First-principles data

At the PBEsol level, AuCa2ClO2 (space group R-3m) shows a unit cell volume (hexagonal axes) of 332.4 Å³ and a number of formula units Z of 3.